First-principles data

| compound | symmetry | method | result |
|---|---|---|---|
| tetragonal PtTiSr | P4/nmm, tetragonal | DFT-PBEsol | unit cell volume 144.9 Å³; number of formula units Z 2 |
| HfTi5N6 | C2/m | DFT-r2SCAN | unit cell volume (Z = 2) 237.6 Å³ |
| fluorite TiO2 | Fm-3m, cubic | DFT (LDA) | volume of the unit cell 106.6 Å³; number of formula units Z 4; volume per atom 8.887 Å³ |
| Sc6Bi2SbTe3 | C2/m | DFT-PBEsol | unit cell volume (Z = 2) 601.3 Å³; volume per atom 25.06 Å³ |
| triclinic Ti2ZrSi3O12 | P1, triclinic | MACE-MPA-0 (machine-learned potential) | unit cell volume 301.6 Å³; number of atoms in the cell 18 |
| K2NaHgF6 | P21/c | DFT-r2SCAN | cell volume 321.6 Å³; number of atoms in the cell 20 |
| orthorhombic VMo2WSe8 | Pmm2, orthorhombic | rev-vdW-DF2 | unit cell volume 244.0 Å³; number of formula units Z 1 |
| monoclinic Rb2GeF2Cl4 | C2/m, monoclinic | BEEF-vdW | conventional cell volume 490.0 Å³; number of atoms in the cell 18 |
| rhombohedral Sn2Zn4SiGeO12 | R3, rhombohedral | rigid-ion Morse (force field) | cell volume V (hexagonal axes) 602.3 Å³; number of formula units Z 3 |
| orthorhombic Al4GaAsSb4 | Imm2, orthorhombic | DFT-HSE06 | volume of the conventional unit cell 559.1 Å³; number of formula units Z 2; volume per atom 27.95 Å³ |
| rhombohedral AlIn4N4Sb | R3m, rhombohedral | optB88-vdW | volume of the conventional unit cell (hexagonal axes) 556.0 Å³; number of atoms in the cell 30; volume per atom 18.53 Å³ |
| cubic Mn2Ta4B | Fd-3m, cubic | DFT-PBE | unit cell volume 1648 Å³; number of formula units Z 16 |
| MnFeAlB2 | C2/m | DFT-PBEsol | conventional cell volume (Z = 4) 180.5 Å³ |
| Ca2SnO4 | I4/mmm | DFT-r2SCAN | cell volume V (14 atoms) 192.9 Å³; volume per atom 13.78 Å³ |
| tetragonal MoOCl4 | I4, tetragonal | rev-vdW-DF2 | unit cell volume (Z = 2) 274.6 Å³ |
| rhombohedral LaOF | - | DFT-r2SCAN | unit cell volume (hexagonal axes, Z = 6) 287.1 Å³; volume per atom 15.95 Å³ |
| wolframite-type TaGaO4 | - | DFT-PBEsol | unit cell volume (Z = 2) 127.7 Å³ |
| Cs2K2AuCl3 | P4/mmm | DFT (LDA) | cell volume 279.3 Å³; number of formula units Z 1 |
| tetragonal Sn2AlMgBa | I-4m2, tetragonal | DFT-HSE06 | conventional cell volume 283.0 Å³; number of formula units Z 2 |
| tetragonal Ga2BeTe4 | I-4, tetragonal | DFT-PBEsol | unit cell volume 389.1 Å³; number of atoms in the cell 14 |
| rhombohedral Al2PAs | R3m, rhombohedral | DFT-PBEsol | unit cell volume (hexagonal axes) 259.5 Å³; number of formula units Z 3 |
| delafossite GaCuO2 | - | AM05 | cell volume (hexagonal axes, Z = 3) 132.2 Å³ |
| Ta2Nb4Al7 | R-3m | DFT-r2SCAN | unit-cell volume (hexagonal axes) 632.7 Å³; number of atoms in the cell 39 |
| monoclinic BiTmO3 | C2/c, monoclinic | DFT-HSE06 | cell volume V (40 atoms) 629.6 Å³ |
| YRu2GeSi | I4mm | MACE-MPA-0 (machine-learned potential) | unit cell volume (Z = 2) 176.0 Å³ |
| tetragonal TcCs2I2Br4 | I4/mmm, tetragonal | r2SCAN+rVV10 | volume of the unit cell (18 atoms) 648.0 Å³; volume per atom 36.00 Å³ |
| orthorhombic MgY2O4 | Pbam, orthorhombic | DFT-r2SCAN | unit cell volume 172.3 Å³; number of atoms in the cell 14 |
| tetragonal BiNbZr2 | P4/mmm, tetragonal | DFT-r2SCAN | volume of the unit cell (Z = 1) 87.84 Å³ |
| monoclinic BiSbTe3 | P21/m, monoclinic | PET-OMat-S+D3(BJ) (machine-learned potential) | unit cell volume (Z = 2) 328.7 Å³; volume per atom 32.87 Å³ |
| rhombohedral SnMo3Nb3Ge | R3, rhombohedral | DFT-HSE06 | unit cell volume (hexagonal axes) 395.7 Å³; number of atoms in the cell 24 |
| tetragonal Hf2N | P42/mnm, tetragonal | r2SCAN-L | cell volume V 92.09 Å³; number of formula units Z 2 |
| orthorhombic Pt2Sr2SiGe5 | Amm2, orthorhombic | DFT-r2SCAN | volume of the unit cell 404.5 Å³; number of formula units Z 2 |